Computed values

DFT (r2SCAN) predicts that tetragonal Nb-Ni-Zn compound Nb<sub>2</sub>Ni<sub>2</sub>Zn (P4/mbm) has a mean Bader basin volume (Nb) of 14.2 Å³, a mean Bader basin volume (Ni) of 14.3 Å³ and a mean Bader basin volume (Zn) of 14.8 Å³.
DFT (r2SCAN) gives half-Heusler TiPdSn (F-43m) a mean Bader basin volume (Ti) of 11.7 Å³, a mean Bader basin volume (Pd) of 23.2 Å³ and a mean Bader basin volume (Sn) of 23.8 Å³.
DFT (r2SCAN) predicts that rhombohedral Sr-Pd-Ag compound Sr<sub>3</sub>Pd<sub>8</sub>Ag (R3m) has a mean Bader basin volume (Sr) of 17.2 Å³, a mean Bader basin volume (Pd) of 20.0 Å³ and a mean Bader basin volume (Ag) of 20.5 Å³.
r²SCAN+rVV10 gives monoclinic RbTlGeOSeS (C2/m) a mean Bader basin volume (Rb) of 28.3 Å³, a mean Bader basin volume (Tl) of 31.2 Å³, a mean Bader basin volume (Ge) of 11.7 Å³, a mean Bader basin volume (O) of 17.2 Å³, a mean Bader basin volume (Se) of 37.1 Å³ and a mean Bader basin volume (S) of 33.4 Å³.